{"formula": "alpha-Ga4GeO8", "sg": "C2/m", "xc": "GFN1-xTB (tight binding)", "conventional cell volume (26 atoms) [Å³]": 299.5}
{"formula": "Ru5Mo3", "sg": "R32", "xc": "DFT (LDA)", "conventional cell volume (hexagonal axes) [Å³]": 338.4, "number of atoms in the cell": 24}
{"formula": "lead(IV) oxide", "sg": "I41/amd, No. 141", "xc": "MACE-MPA-0 (machine-learned potential)", "conventional cell volume [Å³]": 199.7, "number of formula units Z": 4}
{"formula": "SrPbCuO3", "sg": "C2/c, No. 15", "xc": "DFT-r2SCAN", "conventional cell volume (24 atoms) [Å³]": 354.0, "volume per atom [Å³]": 14.75}
{"formula": "W2MoTe2Se4", "sg": "Amm2, No. 38", "xc": "r²SCAN+D4", "conventional cell volume (18 atoms) [Å³]": 452.5}
{"formula": "BaSiO3", "sg": "Amm2", "xc": "DFT-PBE", "conventional cell volume [Å³]": 139.3, "number of formula units Z": 2, "volume per atom [Å³]": 13.93}
{"formula": "Tl2ThTeO6", "sg": "Fm-3m", "xc": "DFT-r2SCAN", "conventional cell volume [Å³]": 616.0, "number of atoms in the cell": 40, "volume per atom [Å³]": 15.40}
{"formula": "TiTaFeIr", "sg": "F-43m, No. 216", "xc": "DFT (LDA)", "conventional cell volume (16 atoms) [Å³]": 227.1, "volume per atom [Å³]": 14.20}
{"formula": "Ta2VO6", "sg": "P42/mnm, No. 136", "xc": "DFT-r2SCAN", "conventional cell volume (Z = 2) [Å³]": 207.4}
{"formula": "In5AlAs4P2", "sg": "P1, No. 1", "xc": "DFT-HSE06", "conventional cell volume (Z = 1) [Å³]": 317.4}
{"formula": "ScMgRhPb", "sg": "F-43m, No. 216", "xc": "DFT-r2SCAN", "conventional cell volume (Z = 4) [Å³]": 296.5}
{"formula": "SZO", "sg": "Pnma, No. 62", "xc": "SCAN", "conventional cell volume [Å³]": 276.4, "number of atoms in the cell": 20, "volume per atom [Å³]": 13.82}
{"formula": "Zr3N2", "sg": "R-3m", "xc": "DFT-r2SCAN", "conventional cell volume (hexagonal axes, Z = 3) [Å³]": 218.4, "volume per atom [Å³]": 14.56}
{"formula": "Pd2Si", "sg": "P-62m", "xc": "DFT (LDA)", "conventional cell volume [Å³]": 121.9, "number of formula units Z": 3, "volume per atom [Å³]": 13.55}
{"formula": "SrRuO3", "sg": "Cmcm", "xc": "DFT-PBEsol", "conventional cell volume (20 atoms) [Å³]": 236.5}
{"formula": "SnSO", "sg": "Imma, No. 74", "xc": "DFT (LDA)", "conventional cell volume [Å³]": 437.0, "number of formula units Z": 8}